Calculated properties

When rhombohedral MgSb2Te4 [R-3m] is calculated with r²SCAN+rVV10, the CB to CB+1 separation ΔE at the CBM k-point is 0.40 eV, the minimum VB1–VB2 splitting over states near the VBM is 0.76 eV, the mh* along the lightest direction is 0.41 m0, the highest hole effective mass in any crystal direction is 0.46 m0, the depth of the highest opposite-spin valence state below the valence band maximum is 0.00 eV and the splitting between the top two valence bands at the VBM is 1.09 eV. When AgNb4O9(AsO4) [Cmcm] is calculated with hybrid DFT (HSE06), the calculated Eg (direct) is 3.89 eV and the calculated E_gap with SO coupling is 3.80 eV.